First-principles data

crystal & symmetry & method & remark & result \\
\hline
Cs$_3$PdSb & Cmcm, No. 63 & r2SCAN+rVV10 & - & unit cell volume 890.6 Å³; number of atoms in the cell 20 \\
Hf$_3$Al$_3$C$_5$ & P6$_3$/mmc, No. 194 & r2SCAN+SOC & - & unit cell volume (22 atoms) 260.9 Å³ \\
K2GeAs2 & Ibam & MACE-MPA-0+D3(BJ) (machine-learned potential) & - & unit cell volume 597.4 Å³; number of formula units Z 4 \\
TiMnP & Pnma, No. 62 & r2SCAN meta-GGA & - & unit cell volume 155.0 Å³; number of atoms in the cell 12 \\
Li$_2$CaBr$_4$ & C2/m, No. 12 & HSE06 hybrid DFT & - & unit cell volume (14 atoms) 413.3 Å³ \\
Ga4Al3P7 & R3m & GFN1-xTB (tight binding) & - & unit cell volume (hexagonal axes, Z = 3) 924.3 Å³ \\
MgPb2S2Se & Immm & DFT-LDA & - & unit cell volume 277.2 Å³; number of atoms in the cell 12 \\
In$_3$Al$_2$PAs$_4$ & R3m, No. 160 & GFN1-xTB (tight binding) & - & unit cell volume (hexagonal axes) 738.4 Å³; number of formula units Z 3 \\
MnHf$_2$Te$_2$ & I4/mmm, No. 139 & r2SCAN+rVV10 & - & unit cell volume 236.9 Å³; number of formula units Z 2 \\
SbSeCl & P6$_3$mc, No. 186 & HSE06+D3 & - & unit cell volume 172.1 Å³; number of atoms in the cell 6 \\
LaRuGa & P4/nmm, No. 129 & PET-MAD-S 1.6 (machine-learned potential) & - & unit cell volume 137.9 Å³; number of formula units Z 2 \\
CdPSeS$_2$ & C2/m, No. 12 & DFT-LDA & - & unit cell volume (Z = 4) 445.5 Å³ \\
Ra$_3$SrO$_4$ & Cmmm, No. 65 & PET-MAD-S 1.6 (machine-learned potential) & - & unit cell volume (16 atoms) 348.9 Å³; volume per atom 21.81 Å³ \\
Ag$_3$Sn & P6$_3$/mmc, No. 194 & PET-MAD-S 1.6 (machine-learned potential) & - & unit cell volume (8 atoms) 151.1 Å³; volume per atom 18.88 Å³ \\
Te-I & - & PET-MAD-S 1.6 (machine-learned potential) & doubtful: it relaxed to a cell whose proportions differ from the given one's by over 8% & unit cell volume 109.6 Å³; number of atoms in the cell 3 \\
NaAlSn$_4$Ge & P1, No. 1 & r2SCAN+rVV10 & - & unit cell volume (Z = 1) 206.4 Å³ \\
SrMgO$_2$ & Pnma, No. 62 & r2SCAN meta-GGA & - & unit cell volume 221.0 Å³; number of atoms in the cell 16 \\
NaLiIn2Se4 & C2221 & PET-OMat-S (machine-learned potential) & - & unit cell volume 985.1 Å³; number of atoms in the cell 32 \\
Hf$_3$Rh$_4$Si$_4$ & Immm, No. 71 & r2SCAN meta-GGA & - & unit cell volume (Z = 2) 337.5 Å³ \\
AlB2-type MnB$_2$ & - & SCAN & not the ground state & unit cell volume 23.41 Å³; number of atoms in the cell 3 \\
Ti$_3$Cu$_4$ & I4/mmm, No. 139 & PET-OMat-S (machine-learned potential) & - & unit cell volume 195.5 Å³; number of atoms in the cell 14; volume per atom 13.96 Å³ \\
InGa$_2$Zn & R$\bar{3}$m, No. 166 & r2SCAN meta-GGA & - & unit cell volume (hexagonal axes) 235.4 Å³; number of atoms in the cell 12 \\
rutile WO$_2$ & - & DFT (PBE) & - & unit cell volume (6 atoms) 67.92 Å³; volume per atom 11.32 Å³ \\
Ti3S4Te2 & C2/m & DFT-LDA & - & unit cell volume (Z = 2) 378.0 Å³; volume per atom 21.00 Å³ \\